Task: estimate the HSE06, with r²SCAN's spin-orbit correction result for InSb3Se6 [P21/m].
Answer: calculated band-gap energy (Eg) in the PV cell 0.61 eV